Simulation summary

r²SCAN+rVV10 run on cubic Sr₆Bi₂NS (Fm3̄m) finished: unscreened Drude plasma frequency ħω_p = 2.75 eV, position of the lowest plasmon resonance = 5.36 eV, solar-weighted absorptance of an optically thick sample = 68 %, visible light transmittance of a 10 nm film = 63 %, mean ε2 over 800–2500 nm (interband only, no Drude term) = 4.8
r²SCAN run on orthorhombic Hf₂Ni₂Cu (Immm) finished: unscreened Drude plasma frequency ħω_p = 4.28 eV, minimum unscreened plasma energy over polarizations = 2.85 eV, position of the lowest plasmon resonance = 15.33 eV, −ε1/ε2 at 633 nm = 0.15, solar-weighted absorptance of an optically thick sample = 40 %, visible light transmittance of a 10 nm film = 23 %
r²SCAN run on tetragonal Cu₄Au₃Al₄ (I4/mmm) finished: unscreened Drude plasma frequency ħω_p = 6.69 eV, minimum unscreened plasma energy over polarizations = 4.40 eV, position of the lowest plasmon resonance = 15.73 eV, −ε1/ε2 at 633 nm = 0.70, solar-weighted absorptance of an optically thick sample = 31 %, visible light transmittance of a 10 nm film = 27 %
r²SCAN run on orthorhombic Sr₃In₉Sn₂ (Immm) finished: unscreened Drude plasma frequency ħω_p = 3.94 eV, minimum unscreened plasma energy over polarizations = 3.76 eV, position of the lowest plasmon resonance = 11.14 eV, −ε1/ε2 at 633 nm = 0.26, solar-weighted absorptance of an optically thick sample = 31 %, visible light transmittance of a 10 nm film = 17 %
r²SCAN run on orthorhombic Cu₅Zn (Amm2) finished: unscreened Drude plasma frequency ħω_p = 8.16 eV, minimum unscreened plasma energy over polarizations = 7.81 eV, position of the lowest plasmon resonance = 10.98 eV, −ε1/ε2 at 633 nm = 1.5, solar-weighted absorptance of an optically thick sample = 20 %, visible light transmittance of a 10 nm film = 32 %
r²SCAN+rVV10 run on monoclinic Y₄AsTeSe₂ (P2/m) finished: unscreened Drude plasma frequency ħω_p = 3.98 eV, minimum unscreened plasma energy over polarizations = 3.24 eV, position of the lowest plasmon resonance = 2.03 eV, width Δ(ħω) of the transparency band above the plasmon = 0.00 eV, −ε1/ε2 at 633 nm = 0.35, solar-weighted absorptance of an optically thick sample = 50 %
r²SCAN run on MgRhBi2 (P-3m1) finished: unscreened Drude plasma frequency ħω_p = 4.66 eV, minimum unscreened plasma energy over polarizations = 3.29 eV, position of the lowest plasmon resonance = 14.84 eV, −ε1/ε2 at 633 nm = 0.37, solar-weighted absorptance of an optically thick sample = 39 %, visible light transmittance of a 10 nm film = 24 %
r²SCAN run on orthorhombic BaCu₃Ga₂ (Cmcm) finished: unscreened Drude plasma frequency ħω_p = 3.35 eV, minimum unscreened plasma energy over polarizations = 2.81 eV, position of the lowest plasmon resonance = 11.54 eV, −ε1/ε2 at 633 nm = 0.25, solar-weighted absorptance of an optically thick sample = 41 %, visible light transmittance of a 10 nm film = 29 %
r²SCAN run on cubic Zr₆Cu₇Zn₁₆ (Fm3̄m) finished: unscreened Drude plasma frequency ħω_p = 2.46 eV, position of the lowest plasmon resonance = 14.76 eV, −ε1/ε2 at 633 nm = 0.20, solar-weighted absorptance of an optically thick sample = 38 %, visible light transmittance of a 10 nm film = 23 %, mean ε2 over 800–2500 nm (interband only, no Drude term) = 50
r²SCAN run on LaTa4Ge2 (Cmmm) finished: unscreened Drude plasma frequency ħω_p = 3.90 eV, minimum unscreened plasma energy over polarizations = 2.80 eV, position of the lowest plasmon resonance = 16.25 eV, solar-weighted absorptance of an optically thick sample = 45 %, visible light transmittance of a 10 nm film = 25 %, width of the hyperbolic frequency range = 0.00 eV
r²SCAN run on tetragonal LaPdBeN (P4/nmm) finished: unscreened Drude plasma frequency ħω_p = 4.66 eV, minimum unscreened plasma energy over polarizations = 4.10 eV, position of the lowest plasmon resonance = 11.37 eV, solar-weighted absorptance of an optically thick sample = 54 %, visible light transmittance of a 10 nm film = 47 %, width of the hyperbolic frequency range = 0.00 eV
r²SCAN run on rhombohedral Y₈P₃NS₄ (R3̄m) finished: unscreened Drude plasma frequency ħω_p = 3.86 eV, minimum unscreened plasma energy over polarizations = 3.57 eV, position of the lowest plasmon resonance = 1.93 eV, width Δ(ħω) of the transparency band above the plasmon = 0.00 eV, solar-weighted absorptance of an optically thick sample = 52 %, visible light transmittance of a 10 nm film = 84 %
r²SCAN run on orthorhombic BaCuGa₂Si (Imm2) finished: unscreened Drude plasma frequency ħω_p = 4.16 eV, minimum unscreened plasma energy over polarizations = 3.13 eV, position of the lowest plasmon resonance = 12.57 eV, solar-weighted absorptance of an optically thick sample = 45 %, visible light transmittance of a 10 nm film = 19 %, width of the hyperbolic frequency range = 0.00 eV
r²SCAN run on CrRhPt (I4mm) finished: unscreened Drude plasma frequency ħω_p = 4.80 eV, −ε1/ε2 at 633 nm = 0.30, solar-weighted absorptance of an optically thick sample = 30 %, visible light transmittance of a 10 nm film = 12 %, mean ε2 over 800–2500 nm (interband only, no Drude term) = 74
r²SCAN run on tetragonal Mg₅Pt₄Ge (P4/mmm) finished: unscreened Drude plasma frequency ħω_p = 6.87 eV, minimum unscreened plasma energy over polarizations = 6.27 eV, position of the lowest plasmon resonance = 15.19 eV, −ε1/ε2 at 633 nm = 1.3, solar-weighted absorptance of an optically thick sample = 21 %, visible light transmittance of a 10 nm film = 27 %
r²SCAN run on rhombohedral LaY₂Ir₇Cu₂ (R3̄m) finished: unscreened Drude plasma frequency ħω_p = 2.53 eV, minimum unscreened plasma energy over polarizations = 1.89 eV, position of the lowest plasmon resonance = 13.80 eV, −ε1/ε2 at 633 nm = 0.46, solar-weighted absorptance of an optically thick sample = 35 %, visible light transmittance of a 10 nm film = 19 %
r²SCAN run on orthorhombic LaMgRh (Pnma) finished: unscreened Drude plasma frequency ħω_p = 3.38 eV, minimum unscreened plasma energy over polarizations = 2.91 eV, position of the lowest plasmon resonance = 11.63 eV, solar-weighted absorptance of an optically thick sample = 42 %, visible light transmittance of a 10 nm film = 21 %, width of the hyperbolic frequency range = 0.00 eV
r²SCAN run on tetragonal YZn₄Ga₃ (P4/mmm) finished: unscreened Drude plasma frequency ħω_p = 5.76 eV, minimum unscreened plasma energy over polarizations = 4.53 eV, position of the lowest plasmon resonance = 13.78 eV, solar-weighted absorptance of an optically thick sample = 39 %, visible light transmittance of a 10 nm film = 17 %, width of the hyperbolic frequency range = 0.00 eV
r²SCAN run on tetragonal Mg₄NiIr (P4/mmm) finished: unscreened Drude plasma frequency ħω_p = 4.91 eV, minimum unscreened plasma energy over polarizations = 4.85 eV, position of the lowest plasmon resonance = 13.71 eV, −ε1/ε2 at 633 nm = 0.16, solar-weighted absorptance of an optically thick sample = 40 %, visible light transmittance of a 10 nm film = 29 %
r²SCAN run on rhombohedral CaPt₆Al₁₂ (R3̄m) finished: unscreened Drude plasma frequency ħω_p = 1.86 eV, minimum unscreened plasma energy over polarizations = 1.76 eV, position of the lowest plasmon resonance = 17.44 eV, solar-weighted absorptance of an optically thick sample = 46 %, visible light transmittance of a 10 nm film = 17 %, width of the hyperbolic frequency range = 0.00 eV
r²SCAN run on trigonal SrGa₂Ge₂ (P3̄m1) finished: unscreened Drude plasma frequency ħω_p = 2.52 eV, minimum unscreened plasma energy over polarizations = 1.88 eV, position of the lowest plasmon resonance = 13.60 eV, solar-weighted absorptance of an optically thick sample = 54 %, visible light transmittance of a 10 nm film = 23 %, width of the hyperbolic frequency range = 0.00 eV
r²SCAN run on tetragonal Pt₄Cu₄Au₅ (I4/m) finished: unscreened Drude plasma frequency ħω_p = 4.55 eV, −ε1/ε2 at 633 nm = 0.59, solar-weighted absorptance of an optically thick sample = 32 %, visible light transmittance of a 10 nm film = 25 %, width of the hyperbolic frequency range = 0.00 eV, mean ε2 over 800–2500 nm (interband only, no Drude term) = 53
r²SCAN run on orthorhombic Ru (ruthenium) (Fmm2) finished: unscreened Drude plasma frequency ħω_p = 7.85 eV, minimum unscreened plasma energy over polarizations = 5.42 eV, position of the lowest plasmon resonance = 10.72 eV, −ε1/ε2 at 633 nm = 0.27, solar-weighted absorptance of an optically thick sample = 26 %, visible light transmittance of a 10 nm film = 5 %
r²SCAN run on TaV3Mo8 (Cmmm) finished: unscreened Drude plasma frequency ħω_p = 6.33 eV, minimum unscreened plasma energy over polarizations = 5.28 eV, position of the lowest plasmon resonance = 11.04 eV, −ε1/ε2 at 633 nm = 0.11, solar-weighted absorptance of an optically thick sample = 33 %, visible light transmittance of a 10 nm film = 15 %